DFT results

| compound | symmetry | method | remark | result |
|---|---|---|---|---|
| ZnPt3O7 | Pmn21 | r2SCAN+U | - | total magnetic moment per formula unit 0.00 μB |
| orthorhombic RbGeON | Ima2 | DFT-HSE06 | - | magnetic moment 0.00 μB/formula unit |
| triclinic AlLiSi$_{2}$N$_{4}$ | P1 | DFT-PBE | - | net moment 0.00 μB/formula unit |
| Mn3S2Se | P63mc | DFT-PBEsol | another spin order may be lower | M$_{tot}$ 14.76 μB per formula unit |